First-principles data

Within r²SCAN+rVV10, tetragonal K$_2$TcBr$_6$ (#128) is found to have a highest magnetic moment on any atom of 2.20 μ_B, a J$_s$ of 0.00 T and an energy of the lowest non-ferromagnetic order relative to the ferromagnetic state of -11 meV per magnetic atom.

Within PET-OMAD-S (machine-learned potential), B2 ScCu (Pm-3m) is found to have a longitudinal sound velocity v$_l$ (polycrystalline) of 5.152 km s⁻¹, a S-wave velocity of the polycrystalline material of 2.734 km s⁻¹ and a Debye temperature from elastic wave velocities of 357.1 K.

trigonal TaMoN$_2$ (#143) was studied in r²SCAN, where its lattice parameter a equals 5.170 Å and its length of lattice vector c equals 5.759 Å.

Within VASP (PBEsol), 450 °C-annealed ZnTe with a MgTe content of 5% and arsenic doping of 10^18 cm⁻³ (growth conditions: 500 °C, anion share 0, 10^−1 bar hydrogen) is found to have a log₁₀ of the valence-band hole concentration in cm⁻³ of 17.84 and a thermodynamic supersaturation of -0.531 eV.

monoclinic KAuMoO$_4$ (#15) was studied in r²SCAN+rVV10 (remark: without LO-TO splitting), where its highest optical phonon frequency at Γ equals 953 1/cm.

Within r²SCAN, L12 LaPd$_3$ (#221) is found to have a ΔE$_f$ of -0.8 eV per atom.

Within vdW-DF-cx, at 0 K, by one route, rhombohedral BiClF$_2$ (#160) is found to have a spontaneous electric polarisation (P$_s$) of 16.2 μC/cm2.

Within r²SCAN, Ba3LuSb2O9 (Immm, orthorhombic) (gap: G0W0, wavelength: 297, thickness: 500) is found to have a computed E$_P$ at the smallest direct gap of 1.85 eV.